Ca₂Ba₂Sb₂Se in No. 139 | WC | lowest optical phonon at the zone centre (negative if imaginary): 30.79 cm⁻¹
L12 TiAl3 in Pm-3m, -1% uniaxial strain along [110] | PET-MAD-S 1.6 (machine-learned potential) | lowest optical phonon at the zone centre (negative if imaginary): 280.4 cm⁻¹
LiNbO3-type ZnGeO₃ in No. 161, shear strain of +1.8% between the [11̄00] and [112̄0] directions | r2SCAN | lowest optical phonon at the zone centre (negative if imaginary): 125.8 cm⁻¹ | mean electronic relative permittivity: 4.294 | long-wavelength refractive index (mean over directions): 2.072
Ga₂Sc₂YN₅ in No. 139 | PBEsol | lowest optical phonon at the zone centre (negative if imaginary): -161.7 cm⁻¹
Mg₃Sr₂O₅ in No. 71, under uniaxial strain of -0.8% in the [001] direction | r2SCAN | lowest optical phonon at the zone centre (negative if imaginary): -92.77 cm⁻¹ | mean electronic relative permittivity: 3.429 | long-wavelength refractive index (mean over directions): 1.852
infinite-layer CuCaO₂, (100) biaxial strain, ε = +2% | HSE06 | lowest optical phonon at the zone centre (negative if imaginary): 127.2 cm⁻¹
Pd₂RbCs₃Te₄ in No. 5, under 4 GPa | r2SCAN | lowest optical phonon at the zone centre (negative if imaginary): 29.64 cm⁻¹
Cu₂RuW in No. 119 | HSE06 | lowest optical phonon at the zone centre (negative if imaginary): 141.3 cm⁻¹
InNiCo₂ in No. 123 | r2SCAN | lowest optical phonon at the zone centre (negative if imaginary): 119.5 cm⁻¹
Al₂Cd₃Sr in No. 191 | SevenNet-0 (machine-learned potential) | lowest optical phonon at the zone centre (negative if imaginary): 25.23 cm⁻¹
CuNO₃ in No. 167 | HSEsol | lowest optical phonon at the zone centre (negative if imaginary): 82.63 cm⁻¹
Co₂MnMg in No. 123, (001) biaxial strain, ε = -1.5% | PBEsol | lowest optical phonon at the zone centre (negative if imaginary): 196.8 cm⁻¹